{"formula": "CsNaS₂Zn", "sg": "C2/c, no. 15", "case": "+3% axial strain in the [100] direction", "xc": "DFT-HSE06", "longest S–neighbour distance in the first coordination sphere [Å]": 2.419, "⟨ε⊥⟩ [%]": -1.101}